Cu2 Ge1 Mn1 S4 [I-42m] | r2SCAN meta-GGA | heat capacity Cv at 50 K: 52.0 J/(mol K) | heat capacity Cv at 100 K: 105.6 J/(mol K) | heat capacity Cv at 200 K: 161.6 J/(mol K) | heat capacity Cv at 298 K: 180.0 J/(mol K) | heat capacity Cv at 600 K: 194.4 J/(mol K) | heat capacity Cv at 1000 K: 197.6 J/(mol K)
Al1 Co2 Ta2 [P4/mbm], -1.5% equibiaxial strain in (001) | PBEsol+DMFT | linear specific heat coefficient γ: 9.170 mJ/(mol K²)